First-principles data

r²SCAN run on MoFeNi14 in P4/mmm, #123 finished: smallest nickel–nickel separation d_min = 2.46 Å, nearest-neighbour Fe–Ni distance = 2.49 Å, nearest-neighbour Mo–Ni distance = 2.49 Å
r²SCAN run on Mo12NiSi3 in Pmmm, #47 finished: shear elastic modulus = 139 GPa, Young's modulus = 354 GPa
r²SCAN run on Mg2IrAg2 in I4/mmm, #139 finished: real part ε_1 of the complex permittivity for 633 nm light = -14, ε″(633 nm) = 13
r2SCAN+rVV10 run on SrRuGe in P4/nmm, #129 finished: average atomic basin volume of strontium from Bader analysis = 21.7 Å^3, average atomic basin volume of ruthenium from Bader analysis = 19.9 Å^3, average atomic basin volume of germanium from Bader analysis = 26.7 Å^3
r²SCAN run on NiRhIr in C2/m, #12 finished: shear elastic modulus = 132 GPa, Young's modulus = 339 GPa, Poisson ratio (ν) = 0.29, mass per unit volume = 15.1 g/cm^3, bulk modulus (K) = 263 GPa, elastic anisotropy (universal index) = 0.69
r²SCAN run on Y8CAs3Se4 in R-3m, #166 finished: width of the hyperbolic frequency range = 0.00 eV, average interband contribution to Im(ε) in the 800–2500 nm range = 3.6
r²SCAN run on SrIr2Zn3 in P6/mmm, #191 finished: per-atom electron population of the occupied Ir(5d) states = 8.7, centre of gravity of the occupied Ir 5d states with respect to the Fermi energy = -2.19 eV, per-atom electron population of the occupied Zn(3d) states = 10, centre of gravity of the occupied Zn 3d states with respect to the Fermi energy = -7.21 eV
HSE run on Na2ZnSnSe4 in I-4, #82 finished: enthalpy of formation = -0.88 eV/atom